| compound | space group | theory | net spin moment [Bohr magnetons per atom] |
|---|---|---|---|
| InSe | No. 12 | r²SCAN+rVV10 | 0.00 |
| Pd3P4S2 | No. 14 | r²SCAN+rVV10 | 0.00 |